Calculated properties

According to HSE06, CdPb2S5Sn2 (R-3m) ((0001)-plane biaxial strain: +1%) has a calculated band gap of 0.66 eV.

At the r2SCAN with HSE06 band edges level, Va_Ti in O8Sn3Ti (Immm) (remark: further charges may be stable) shows a FWHM at 300 K of the luminescence from electron capture by a centre of charge -3 of 0.58 eV.

According to r2SCAN, Li4PdNp3S8 (C2/m) has a formation energy of -1.60 eV/atom.

At the the study of a defect (r2SCAN+rVV10, against HSE06's band edges) level, interstitial Cu in Ga2Se5 (C2/m) shows a defect formation enthalpy at mid-gap E_F under the growth conditions most favourable to the defect of 0.76 eV and an energy to form the interstitial from its elemental reservoir at a mid-gap Fermi level of 0.25 eV.

According to r2SCAN, RhSn3V12 (Pmmm) has a bandgap calculated with spin–orbit coupling (SOC) of 0.00 eV.

According to r2SCAN with HSE06 band edges, Si(110) covered by CaSi, with Pt segregation (remark: this method failed its lab check) has a Φ_Bn of 0.66 eV and a Φ_Bp of 0.46 eV.

At the SG4 level, AgNi2Pt2Ru3 (Amm2) (remark: doubtful: the average over energy may be far from the value at the Fermi level itself, and can even change the other way) shows a density of states N(E) averaged over approximately E_F ± 0.4 eV of 1.390 states/eV per atom.

According to r2SCAN+rVV10, SrLa4Te6 (Cmcm) has a number of electrons in occupied 5d states per La atom of 2.0, a number of electrons in occupied 4f states per La atom of 0.2, a lanthanum 4f band centre (filled states only, Fermi level at zero) of -2.33 eV, a number of electrons in occupied 5s states per Te atom of 1.7, a tellurium 5s band centre (filled states only, Fermi level at zero) of -11.60 eV and a number of electrons in occupied 5p states per Te atom of 4.6.

At the r2SCAN+rVV10 level, AgBr6Na2Rh (R3) shows a splitting of the top two valence bands of 0.06 eV.

According to r2SCAN+rVV10, trigonal SiO2(10-10)/cubic ZnSe(110) has a shortest interatomic distance across the interface of 1.83 Å.

At the r2SCAN level, FePdTa2 (P4/mmm) shows an ε′(633 nm) of -5.2 and a dielectric loss factor ε″ at 633 nm wavelength of 18.

According to HSE06, PdV5 (Cmmm) has an elastic-constant Debye temperature T_D of 450.4 K.

According to r2SCAN, AgPd2Pt5 (Pbam) has a mean Bader effective charge Q_B of Pd of 0.14 e, a mean Bader effective charge Q_B of Pt of -0.11 e and a mean Bader effective charge Q_B of Ag of 0.27 e.

At the r2SCAN level, GaInO4Zn (R3m) shows a formation energy of -1.87 eV/atom.

At the r2SCAN shifted to the HSE06 gap level, NaLiPtO3 (P21/m) shows a RI at 589 nm (vibration direction 24° from a) of 2.03, a principal index of refraction at λ = 589 nm with vibration direction 33° from c of 2.26 and a b-axis refractive index at 589 nm of 2.36.

At the r2SCAN shifted to the HSE06 gap level, TlHIF7 (P-1) shows a lowest photon energy with direct absorption coefficient α_dir ≥ 1 μm⁻¹ of 5.84 eV, a calculated onset–gap separation (E_onset − E_gap) of 0.13 eV, a lowest photon energy with direct absorption coefficient α_dir ≥ 10 μm⁻¹ of 6.01 eV, a direct-transition absorption coefficient α(589 nm) of 0.00 per μm and an ideal solar cell efficiency for a 0.5 μm thick absorber with direct absorption only of 0.0 %.

According to r2SCAN, V2CrB2 (P4/mbm) has a mean Bader effective charge Q_B of V of 1.11 e, a mean Bader effective charge Q_B of Cr of 0.28 e and a mean Bader effective charge Q_B of B of -1.25 e.

According to HSE06, CoFe2V3(PO4)6 (P1) has a maximum absolute site-projected moment within Fe spheres of 3.55 μ_B, a maximum absolute site-projected moment within Co spheres of 2.60 μ_B and a maximum absolute site-projected moment within V spheres of 0.81 μ_B.

According to r2SCAN+rVV10, CuK2Se4V (Fddd) has a number of electrons in occupied 4p states per Se atom of 4.7 and a centroid of the occupied Se 4p PDOS (E_VBM = 0) of -2.40 eV.

At the DD-RSH-CAM level, S_O in theta-Al2O3 (C2/m) (4i site at (0.16, 0, 0.61)) (remark: further charges may be stable) shows a transition level (+2/+4) above E_v of 2.21 eV, a transition level (+2/+4) below E_c of 6.49 eV, a transition level (0/+2) above E_v of 2.75 eV and a transition level (0/+2) below E_c of 5.95 eV.

According to rVV10, Nb2CdCl6 (C2/m) has a lowest Γ-point phonon frequency excluding acoustic modes (imaginary reported as negative) of 44.13 cm^-1.

At the r2SCAN level, Al12CaO19 (P63mc) (T/K = 300) shows a frequency ω at which the normalized cumulative κ_L reaches 50% of 219 cm^-1 and a frequency ω at which the normalized cumulative κ_L reaches 90% of 485 cm^-1.

According to r2SCAN, SSiTe (P21/c) has an electronic contribution to the dielectric constant from r2SCAN of 6.25.

At the r2SCAN level, RbDyO2 (R-3m) shows a phonon free energy F_ph(50 K) of 44 meV per atom, a phonon free energy F_ph(100 K) of 41 meV per atom, a phonon free energy F_ph(200 K) of 25 meV per atom, a phonon free energy F_ph(298 K) of 1 meV per atom, a phonon free energy F_ph(600 K) of -116 meV per atom and a phonon free energy F_ph(1000 K) of -328 meV per atom.